{"formula": "ordered HgTe0.75S0.25", "sg": "P-43m", "xc": "DFT (LDA)", "cell volume [Å³]": 251.8, "number of atoms in the cell": 8}